hexagonal AlLaO3 (P-6m2, hexagonal)
functional: GGA-PBEsol
ρ: 4.347 g cm⁻³
mean nearest-neighbour distance: 2.086 Å
lattice constant a: 5.767 Å
cell parameter along the c axis: 2.836 Å
average nearest-neighbor distance at the 6-coordinate Al site: 2.014 Å
measured: AlLaO3 (rhombohedral perovskite, R-3c): density = 6.51 g/cm³